First-principles data

Mn4Pd3Zn [Pmmm] was studied in r2SCAN, where its volume of the conventional unit cell equals 117.0 Å³, its number of atoms in the cell equals 8 and its volume per atom equals 14.63 Å³. Ni2RhSr2 [Immm] was studied in r2SCAN, where its volume of the conventional unit cell (10 atoms) equals 206.8 Å³. Within r2SCAN+rVV10, WInOI4 [C2/m] is found to have a unit cell volume of 425.7 Å³, a number of formula units Z of 2 and a volume per atom of 30.41 Å³. Within r2SCAN+D3(BJ), C4CuN4Ni [Cmcm] is found to have a unit cell volume (40 atoms) of 584.2 Å³. Within PBE, GeS [R3m] is found to have a unit cell volume (hexagonal axes, 6 atoms) of 124.6 Å³. Within r2SCAN, Ni4Zn3Te [P4/nmm] is found to have a unit cell volume (Z = 2) of 228.2 Å³ and a volume per atom of 14.26 Å³. Within PET-MAD-S 1.6+D3(BJ) (machine-learned potential), O3-NaCoO2 [R-3m] is found to have a unit-cell volume (hexagonal axes, 12 atoms) of 109.8 Å³. Within r2SCAN, Cu [I4/mmm] is found to have a volume of the conventional unit cell of 23.12 Å³ and a number of atoms in the cell of 2.